Simulation summary

## CoB in No. 62
PBEsol+DMFT results
Sommerfeld parameter γ: 0.622 mJ/(mol K²)
experiment: Sommerfeld coefficient 0.66 mJ/(mol K²)

## MoFe4Ni in F-43m
r2SCAN results
ΔE_hull: 235 meV per atom
E_coh per atom: 4.64 eV per atom
density of states at the Fermi level: 0.79 per eV per atom
γ_band: 11.22 mJ/(mol K²)
ρ: 8.67 g cm⁻³

## SrCaPtAu in F-43m
r2SCAN results
ΔE_hull: 81 meV per atom
E_coh per atom: 4.06 eV per atom
density of states at the Fermi level: 0.53 per eV per atom
γ_band: 4.96 mJ/(mol K²)
ρ: 8.96 g cm⁻³
SOC-corrected formation energy: -0.778 eV per atom

## Cu2BeGeS4 in No. 121
r2SCAN results
C_v(50 K): 39.2 J/(mol K)
C_v(100 K): 88.0 J/(mol K)
C_v(200 K): 148.0 J/(mol K)
C_v(298 K): 172.0 J/(mol K)
C_v(600 K): 192.0 J/(mol K)
C_v(1000 K): 196.8 J/(mol K)

## Ag3Au2Ge in Imma
r2SCAN results
ΔE_hull: 131 meV per atom
E_coh per atom: 3.15 eV per atom
density of states at the Fermi level: 0.29 per eV per atom
γ_band: 4.14 mJ/(mol K²)
ρ: 12.22 g cm⁻³
SOC-corrected formation energy: 0.071 eV per atom

## PdAu2Bi in No. 123
r2SCAN results
ΔE_hull: 129 meV per atom
E_coh per atom: 3.33 eV per atom
density of states at the Fermi level: 0.36 per eV per atom
γ_band: 3.36 mJ/(mol K²)
ρ: 14.94 g cm⁻³
SOC-corrected formation energy: 0.030 eV per atom

## La2PdCu3 in No. 69
r2SCAN results
ΔE_hull: 9 meV per atom
E_coh per atom: 4.32 eV per atom
density of states at the Fermi level: 0.74 per eV per atom
γ_band: 10.44 mJ/(mol K²)
ρ: 7.54 g cm⁻³

## Mo0.7N0.3 glass
r2SCAN results
remark: a learned potential made the glass; some cells are partly ordered
vibrational entropy at 300 K: 3.04 k_B per atom
zero-point energy per atom: 51.9 meV per atom

## Ti3FeCo2 in No. 164
r2SCAN results
ΔE_hull: 0.0 meV per atom
E_coh per atom: 5.05 eV per atom
density of states at the Fermi level: 0.48 per eV per atom
γ_band: 6.78 mJ/(mol K²)
ρ: 6.62 g cm⁻³

## ZrRhIr2 in P4/mmm
r2SCAN results
ΔE_hull: 0.0 meV per atom
E_coh per atom: 7.13 eV per atom
density of states at the Fermi level: 0.66 per eV per atom
γ_band: 6.24 mJ/(mol K²)
ρ: 15.63 g cm⁻³
SOC-corrected formation energy: -0.781 eV per atom

## SrPdGaAl in R3m
r2SCAN results
ΔE_hull: 100 meV per atom
E_coh per atom: 3.70 eV per atom
density of states at the Fermi level: 0.52 per eV per atom
γ_band: 4.96 mJ/(mol K²)
ρ: 5.24 g cm⁻³

## As25Ge41Se34 glass
r²SCAN+rVV10 results
remark: a learned potential made the glass
vibrational entropy at 300 K: 4.61 k_B per atom
zero-point energy per atom: 28.0 meV per atom

## Gd3Pt2Tl3 in No. 189
r2SCAN results
ΔE_hull: 0.0 meV per atom
E_coh per atom: 4.52 eV per atom
density of states at the Fermi level: 0.52 per eV per atom
γ_band: 9.84 mJ/(mol K²)
ρ: 12.59 g cm⁻³
SOC-corrected formation energy: -0.820 eV per atom

## ScHfCo2 in P4/mmm, (110) surface, 8.8 Å film
PBEsol+DMFT results
Sommerfeld parameter γ: 11.684 mJ/(mol K²)

## CaAg6O8 in No. 225
r2SCAN results
ΔE_hull: 32 meV per atom
E_coh per atom: 3.37 eV per atom
density of states at the Fermi level: 0.50 per eV per atom
γ_band: 17.5 mJ/(mol K²)
ρ: 5.56 g cm⁻³

## Y12Cu6In in No. 204
r2SCAN results
ΔE_hull: 0.0 meV per atom
E_coh per atom: 4.20 eV per atom
density of states at the Fermi level: 0.43 per eV per atom
γ_band: 19.2 mJ/(mol K²)
ρ: 5.37 g cm⁻³